Computed values

| Crystal | Symmetry | Functional | Result |
|---|---|---|---|
| Cs2Pb2I5Br | Amm2 | r2SCAN+rVV10 | field gradient Vzz (Pb) -3.54 ×10²¹ V/m²; field gradient's asymmetry (Pb) 0.03; field gradient Vzz (Br) 18.0 ×10²¹ V/m²; field gradient's asymmetry (Br) 0.20; quadrupole coupling size (Br) 135 MHz; highest NQR line (Br) 67.8 MHz |
| SrZnO2 | Pnma | PBEsol, with HSE06's band energies | acoustic phonons' share of the electrons' resistance, to the nearest 5% 0.00 %; momentum relaxation time of electrons 24 fs; electron mobility from full matrix elements, along the best axis 130 cm²/(V s); size of the Seebeck coefficient with 10¹⁸ electrons per cm³, by that model 300 μV/K; electrons' density-of-states mass on HSE06's bands 0.34 mₑ; acoustic phonons' share of the holes' resistance, to the nearest 5% 5 % |